1. CdCa3O4 (Imm2): HSE06 volume of the unit cell 257.1 Å³, number of formula units Z 2
2. LaLi3As2 (R-3m): r²SCAN unit cell volume (hexagonal axes, 18 atoms) 357.1 Å³
3. YSrBa2S4 (P2/m): r2SCAN+rVV10 unit cell volume (8 atoms) 220.0 Å³
4. Cd5ZnS6 (R3): WC cell volume (hexagonal axes) 861.8 Å³, number of formula units Z 3
5. Mo3MgPbO12 (P21/c): r²SCAN unit-cell volume (68 atoms) 1171 Å³
6. Sc2AlN3 (I4/mmm): revPBE conventional cell volume 130.0 Å³, number of atoms in the cell 12
7. Ni14IrZn (Amm2): r²SCAN unit cell volume 351.0 Å³, number of atoms in the cell 32
8. SnGeSi2O8 (Imm2): SevenNet-0 (machine-learned potential) unit cell volume 229.5 Å³, number of formula units Z 2